With DFT-PBEsol, we obtain for tetragonal HfPdZn4 (P4/mmm) a unit-cell volume of 89.50 Å³ and a number of formula units Z of 1.

With DFT-PBE, we obtain for orthorhombic Hf2N4NbZr (Pmm2) a volume of the conventional unit cell of 92.61 Å³ and a number of atoms in the cell of 8.